Computed values

zircon-type SmCrO$_{4}$ / r2SCAN, with independent particles / extinction coefficient k of the film at 248 nm: 0.74 / optical constant n of the film at a wavelength of 248 nm: 2.62
Mn$_{3}$Ga$_{2}$O$_{8}$ (space group C2/m) / r2SCAN+U with the gap of HSE06, with independent particles / extinction coefficient k of the film at 248 nm: 0.77 / optical constant n of the film at a wavelength of 248 nm: 2.48